Calculations on trigonal Ga7AlN8 (P3m1, No. 156) with PET-OMat-S (machine-learned potential) yield a cell volume V of 185.8 Å³, a number of atoms in the cell of 16 and a volume per atom of 11.61 Å³.

Calculations on 2H-niobium(IV) selenide with r2SCAN+rVV10 yield a cell volume V of 136.1 Å³, a number of atoms in the cell of 6 and a volume per atom of 22.69 Å³.

With LDA, we obtain for rhombohedral Ca2PI (R-3m, No. 166) a cell volume V (hexagonal axes, 12 atoms) of 329.7 Å³.

With PET-OMat-S (machine-learned potential), we obtain for rhombohedral Sn4SeS7 (R3m, No. 160) a cell volume V (hexagonal axes) of 888.3 Å³, a number of formula units Z of 3 and a volume per atom of 24.67 Å³.

With PBEsol, we obtain for monoclinic InSb3Se6 (P21/m, No. 11) a cell volume V (20 atoms) of 536.8 Å³.

Calculations on trigonal SnTe2 (tin ditelluride) (P-3m1, No. 164) with WC yield a cell volume V (3 atoms) of 90.35 Å³ and a volume per atom of 30.12 Å³.

Calculations on cubic TaAl12 (Im-3, No. 204) with r2SCAN yield a cell volume V of 442.8 Å³, a number of atoms in the cell of 26 and a volume per atom of 17.03 Å³.

Calculations on WCo2Ag (P4/mmm) with MACE-MPA-0 (machine-learned potential) yield a cell volume V of 53.52 Å³, a number of formula units Z of 1 and a volume per atom of 13.38 Å³.